{"compound": "MoVPt2Te8", "space_group": "P2", "method": "r2SCAN+rVV10", "remark": "doubtful", "avg. NN distance at the Te site (3 neighbors) [Å]": 2.726}